Calculated properties

AuBr₂ (No. 2) | r2SCAN+rVV10 | E above hull 2 meV atom⁻¹ | atomisation energy per atom 2.41 eV atom⁻¹ | crystallographic density Dx 6.99 g/cc | E_form (SOC) -0.141 eV atom⁻¹
Ca₃Fe₆Sn₂O₁₆ (No. 6) | r2SCAN+U | C46 -8.4 GPa
ε-cobalt monosilicide, Mn incorporated on the Si sublattice, substitution level 1/16 | r2SCAN+rVV10 | M_tot per cell 7.092 μ_B | maximum local spin moment 3.614 μ_B
TlRuOCl₄ (No. 12) | HSE | calculated bandgap energy 0.00 eV
carbon disulfide (No. 64), -2.4% biaxial strain parallel to (001), zero out-of-plane strain | HSE06+BSE | ground-state direct-exciton binding energy 2.575 eV | excitation energy of the lowest-lying bright excitonic state 3.446 eV | threshold energy for strong absorption (10 per micrometer) 3.412 eV
Ta₄MoS₁₀ (No. 8) | r2SCAN+rVV10 | orbital-resolved DOS at EF for Ta 5d (eV⁻¹ per Ta atom) 0.53 | orbital-resolved DOS at EF for Mo 4d (eV⁻¹ per Mo atom) 0.38 | orbital-resolved DOS at EF for S 3p (eV⁻¹ per S atom) 0.076
RbKS(110) (No. 62), thickness t = 10.6 Å | MGGAC | surface IP 3.20 eV
KIrPtGe₂ (No. 119) | r²SCAN | imaginary part of the interband dielectric function at 0.5 eV 15 | imaginary part of the interband dielectric function at 0.75 eV 4.5 | imaginary part of the interband dielectric function at 1 eV 5.2 | imaginary part of the interband dielectric function at 1.25 eV 9.0 | imaginary part of the interband dielectric function at 1.5 eV 15 | imaginary part of the interband dielectric function at 2 eV 15